Calculations on ZrGe3 [Cmcm] with DFT-r2SCAN yield a field gradient Vzz (Zr) of -1.26 ×10²¹ V/m², a field gradient's asymmetry (Zr) of 0.02, a quadrupole coupling size (Zr) of 5.38 MHz and a highest NQR line (Zr) of 1.61 MHz. With r2SCAN+rVV10, we obtain for MgZn2Te3 [Cc] (at 300 K) a median free path (heat carriers) of 360 nm, a median speed (heat carriers) of 2.0 km/s and a median lifetime (heat carriers) of 190 ps. Calculations on C12H8Cl2CoN4 [Fdd2] with r2SCAN+rVV10 yield a site moments (Co) of 2.54 μB and a site moments (Cl) of 0.10 μB. Calculations on orthorhombic Ra2HfO4 [#62] with G₀W₀@r2SCAN, with spin-orbit coupling where it matters, averaged at 300 K, over all directions yield a mean hole mass by G0W0 of 8.51 mₑ.